MgZr2Sn in I4/mmm by r2SCAN+SOC => ΔH<sub>f</sub> -0.37 eV per atom
CaBiCr<sub>2</sub>O<sub>6</sub> in Pmn2<sub>1</sub>, No. 31 by r2SCAN+U => magnetic moment per atom 0.50 μ_B/atom